When Cu3Au-type Ni3In is calculated with DFT-r2SCAN, the electronic density of states at the Fermi level N(EF) is 0.67 per eV per atom.

When monoclinic Ag2Au5 in C2/c, #15 is calculated with DFT-r2SCAN, the electronic density of states at the Fermi level N(EF) is 0.27 per eV per atom.

We ran DFT-r2SCAN on tetragonal V2FeNi in P4/mmm, #123 and found that its electronic density of states at the Fermi level N(EF) is 1.12 per eV per atom.

We ran r²SCAN+rVV10 on orthorhombic Mg2RhBi5 in Cmcm, #63 and found that its electronic density of states at the Fermi level N(EF) is 0.42 per eV per atom.

When LuHfH4 in P4/mmm is calculated with DFT-r2SCAN, the electronic density of states at the Fermi level N(EF) is 0.12 per eV per atom.

We ran DFT-r2SCAN on monoclinic Y5Au in C2/m, #12 and found that its electronic density of states at the Fermi level N(EF) is 0.91 per eV per atom.

We ran DFT-r2SCAN on NiRh6Pt in P4/mmm and found that its electronic density of states at the Fermi level N(EF) is 1.18 per eV per atom.

We ran DFT-r2SCAN on orthorhombic TaFeSi in Cmcm, #63 and found that its electronic density of states at the Fermi level N(EF) is 0.46 per eV per atom.